First-principles data

Task: estimate the r2SCAN+DMFT at 600 K with a fixed double counting, paramagnetic, from the conductivity under 0.5 eV result for Fe2YB2 (space group I4/mmm, #139).
Answer: plasma energy of the conductivity under 0.5 eV by DMFT 4.02 eV